First-principles data

When TaBeB (space group P6̄m2) is calculated with r2SCAN meta-GGA, the magnetic moment is 0.00 μB per formula unit.
When Nb₂WCrN₄ (space group Amm2) is calculated with optB88-vdW (remark: another spin order may be lower), the magnetic moment is 1.39 μB per formula unit.
When MnNi₆As (space group Fm3̄m) is calculated with r2SCAN+rVV10, the magnetic moment is 6.85 μB per formula unit.
We ran r2SCAN meta-GGA on CdBeO₂ (space group I4̄2d) and found that its magnetic moment is 0.00 μB per formula unit.
When Mn₂Fe₃Si (space group P4/nmm) is calculated with r2SCAN meta-GGA, the magnetic moment is 6.7 μB per formula unit.
We ran r2SCAN+rVV10 on ZnGa₂ZrN₄ (space group R3m) and found that its magnetic moment is 0.00 μB per formula unit.
When La₈Co₃Ru (space group Cm) is calculated with r2SCAN meta-GGA, the magnetic moment is 0.00 μB per formula unit.
We ran r2SCAN meta-GGA on NaNbS6 (space group Cc) and found that its magnetic moment is 0.00 μB per formula unit.
When CoCu₈ (space group I4/mmm) is calculated with HISS (remark: other calculations of this phase find no net moment), the magnetic moment is 1.89 μB per formula unit.
We ran HSE06 hybrid DFT on Co₃Tl₂O₈ (space group C2/m) (remark: another spin order may be lower) and found that its magnetic moment is 1.00 μB per formula unit.
We ran HSE06+D3 on ZnAlNOF6 (space group Pnma) and found that its magnetic moment is 0.00 μB per formula unit.
We ran r2SCAN meta-GGA on Ta₂Co₃Al (space group P6₃/mmc) and found that its magnetic moment is 1.6 μB per formula unit.
We ran r2SCAN meta-GGA on Mg6CoGe2H6 (space group P-3m1) (remark: the magnetic order is undecided) and found that its magnetic moment is 0.83 μB per formula unit.
We ran r2SCAN+U on KVO(AsO₄) (space group Pna2₁) and found that its magnetic moment is 1.00 μB per formula unit.
We ran r2SCAN+rVV10 on Sb₂Si₂O₇ (space group P3̄m1) and found that its magnetic moment is 0.00 μB per formula unit.
When Hf₂IrRhCo₂Ga₂ (space group P4̄m2) is calculated with DFT (PBEsol) (remark: another spin order may be lower), the magnetic moment is 1.64 μB per formula unit.